First-principles data

| Compound | Symmetry | System | Functional | Energy barrier for 3D migration [eV] |
|---|---|---|---|---|
| Cu3Nb2O8 | P-1, No. 2 | Cu vacancy migration, ion charge: 2, path: the easiest that leads in all three directions | r2SCAN on a learned potential's paths | 1.26 |